{"formula": "CaSc2Zn6", "sg": "P6/mmm", "xc": "r2SCAN meta-GGA", "hyperbolic spectral bandwidth Δ(ħω) [eV]": 0.00, "average interband dielectric loss factor ε″ over the 800–2500 nm band": 39}
{"formula": "Ag1 Ca2 Si3", "sg": "#69", "xc": "r2SCAN meta-GGA", "Drude plasma energy [eV]": 1.9, "root mean square electron velocity on the Fermi surface [×10⁶ m/s]": 0.49, "logarithmic average phonon frequency ω_log [meV]": 20, "root-mean-square phonon energy ħω_2 weighted by electron–phonon coupling [meV]": 27, "λ⟨(ħω)²⟩ [meV²]": 100, "phonon energy ħω where cumulative λ(ω) reaches λ/2 [meV]": 18}